Simulation summary

HfMnO₆Ta (space group #102)
functional: r2SCAN+U
in-plane (ab) hole effective mass: 3.7 m₀
hole effective mass along c: 9.7 m₀

C₁₀H₁₆N₄O₂ (space group #2)
functional: r2SCAN+rVV10
hole effective mass at 8° from the a axis: 6.2 m₀
hole effective mass at 18° from the b axis: 24 m₀